{"compound": "Pd (110)/ML PtS₂ junction", "method": "r2SCAN+rVV10", "unrelaxed work of adhesion [J m⁻²]": 1.849, "interlayer distance [Å]": 1.953, "work function Φ of the contact [eV]": 4.809}
{"compound": "ZrSiSe/ML ZrSe₃ junction", "method": "r2SCAN+rVV10", "unrelaxed work of adhesion [J m⁻²]": 0.341, "interlayer distance [Å]": 3.149, "work function Φ of the contact [eV]": 4.951, "vacuum level shift on adding the 2D layer [eV]": -0.008}
{"compound": "Al (110)/ML Bi₂Te₃ junction", "method": "r2SCAN+rVV10", "unrelaxed work of adhesion [J m⁻²]": 0.663, "interlayer distance [Å]": 2.558, "work function Φ of the contact [eV]": 4.149}
{"compound": "PtTe₂/ML TiS₃ junction", "method": "r2SCAN+rVV10", "unrelaxed work of adhesion [J m⁻²]": 0.317, "interlayer distance [Å]": 3.394, "work function Φ of the contact [eV]": 4.384, "vacuum level shift on adding the 2D layer [eV]": 0.634}
{"compound": "PdTe₂/ML InSe junction", "method": "r2SCAN+rVV10", "unrelaxed work of adhesion [J m⁻²]": 0.287, "interlayer distance [Å]": 3.18, "work function Φ of the contact [eV]": 4.79, "vacuum level shift on adding the 2D layer [eV]": -0.0416}
{"compound": "Nb₂CS₂/ML Bi₂Se₃ junction", "method": "r2SCAN+rVV10", "unrelaxed work of adhesion [J m⁻²]": 0.278, "interlayer distance [Å]": 3.29, "work function Φ of the contact [eV]": 5.62, "vacuum level shift on adding the 2D layer [eV]": -0.121}
{"compound": "Mo (110)/ML SnSe junction", "method": "r2SCAN+rVV10", "remark": "the sheet didn't stay whole", "unrelaxed work of adhesion [J m⁻²]": 3.47, "work function Φ of the contact [eV]": 4.69, "vacuum level shift on adding the 2D layer [eV]": -0.213}
{"compound": "monolayer α-In2Se3 (tetrahedral In down) on Ca2N", "method": "r2SCAN+rVV10", "remark": "the sheet didn't stay whole", "unrelaxed work of adhesion [J m⁻²]": 3.10, "interlayer distance [Å]": 2.29, "work function Φ of the contact [eV]": 3.63, "vacuum level shift on adding the 2D layer [eV]": 2.09}